DFT results

At the r²SCAN level, ordered Li3Ta0.5Nb0.5O4 [P2] shows an E_form of -2.67 eV/atom.